compound	symmetry	theory	remark	result
LaBr2	R3m, rhombohedral	rev-vdW-DF2	-	unit cell volume (hexagonal axes, 9 atoms) 298.8 Å³
Ti3W	P21/m, monoclinic	DFT (r2SCAN)	-	unit cell volume (8 atoms) 134.5 Å³
KGeVCl6	P312	DFT (r2SCAN)	-	unit cell volume (9 atoms) 251.4 Å³; volume per atom 27.93 Å³
fcc Cu	-	GFN1-xTB (tight binding)	-	unit cell volume 55.88 Å³; number of atoms in the cell 4; volume per atom 13.97 Å³
Sn3Si5C4	Pm, monoclinic	DFT (PBE)	-	unit cell volume 196.8 Å³; number of formula units Z 1
FeIrMnGa	F-43m, cubic	SevenNet-0 (machine-learned potential)	-	unit cell volume (Z = 4) 212.9 Å³
K3BO3	P63/m, hexagonal	DFT-LDA	-	unit cell volume 305.0 Å³; number of atoms in the cell 14
CdMn4O5	I-4, tetragonal	r2SCAN+U	-	unit cell volume 276.6 Å³; number of atoms in the cell 20
LaNiRhSn2	P4/nmm, tetragonal	DFT (r2SCAN)	-	unit cell volume (10 atoms) 208.7 Å³
Zn2Cd3SSe2Te2	Cm	DFT (PBE)	-	unit cell volume (20 atoms) 572.3 Å³; volume per atom 28.61 Å³
SrCu2O2	I41/amd, tetragonal	DFT (PBEsol)	-	unit cell volume 285.8 Å³; number of atoms in the cell 20
In2O	Pn-3m	DFT (r2SCAN)	-	unit cell volume 127.5 Å³; number of atoms in the cell 6; volume per atom 21.25 Å³
Cd2Si2Sb3As	C2, monoclinic	SevenNet-l3i5 (machine-learned potential)	-	unit cell volume 474.0 Å³; number of formula units Z 2; volume per atom 29.63 Å³
ZnGe2Se	Pmn21, orthorhombic	hybrid DFT (HSE06)	-	unit cell volume 186.8 Å³; number of formula units Z 2
2H-VTe2	P63/mmc, hexagonal	r2SCAN+D3(BJ)	-	unit cell volume 155.5 Å³; number of atoms in the cell 6
Sr4MgAu	P21/m, monoclinic	DFT (r2SCAN)	-	unit cell volume 486.7 Å³; number of atoms in the cell 12
LuGaF6	R-3, rhombohedral	DFT (PBEsol)	-	unit cell volume (hexagonal axes, 24 atoms) 373.7 Å³; volume per atom 15.57 Å³
Na4AlInI6	C2/m, monoclinic	DFT (PBEsol)	doubtful: it relaxed to a cell whose proportions differ from the given one's by over 8%	unit cell volume 827.3 Å³; number of formula units Z 2
WP	P-6m2, hexagonal	DFT (PBE)	-	unit cell volume 29.18 Å³; number of atoms in the cell 2
Hf3ZrSe8	P-42m, tetragonal	SevenNet-0+D3(BJ) (machine-learned potential)	-	unit cell volume 275.3 Å³; number of formula units Z 1
Cs2BaH4	I4/mmm, tetragonal	WC	-	unit cell volume 400.1 Å³; number of formula units Z 2
MgSe	Cmc21, orthorhombic	PET-OMAD-S (machine-learned potential)	-	unit cell volume (Z = 4) 209.2 Å³
BaHg2O2Cl2	Cmmm, orthorhombic	hybrid DFT (HSE06)	-	unit cell volume 333.5 Å³; number of atoms in the cell 14
Cu3Sn	Pm-3m	r2SCAN+D3(BJ)	-	unit cell volume 55.19 Å³; number of formula units Z 1; volume per atom 13.80 Å³
CoNi	Cm, monoclinic	DFT (r2SCAN)	-	unit cell volume (Z = 6) 127.2 Å³; volume per atom 10.60 Å³
ScMgGa	P63/mmc, hexagonal	DFT (r2SCAN)	-	unit cell volume (6 atoms) 115.1 Å³; volume per atom 19.18 Å³
La2SbSe	C2/m, monoclinic	mBEEF	-	unit cell volume 252.5 Å³; number of atoms in the cell 8; volume per atom 31.56 Å³
Co13Ga3	Amm2, orthorhombic	DFT (r2SCAN)	-	unit cell volume 363.2 Å³; number of formula units Z 2
NaLiGa2Te4	I-4, tetragonal	r2SCAN+D3(BJ)	-	unit cell volume 505.1 Å³; number of formula units Z 2
Li2V2Se5S	P1	DFT (PBEsol)	doubtful: it relaxed to a cell whose proportions differ from the given one's by over 8%	unit cell volume 235.6 Å³; number of atoms in the cell 10; volume per atom 23.56 Å³
K3RbCl4	Cmmm, orthorhombic	MACE-MPA-0 (machine-learned potential)	-	unit cell volume 541.8 Å³; number of atoms in the cell 16; volume per atom 33.86 Å³
AgZnPO4	P21/c, monoclinic	DFT (r2SCAN)	-	unit cell volume 393.1 Å³; number of formula units Z 4; volume per atom 14.04 Å³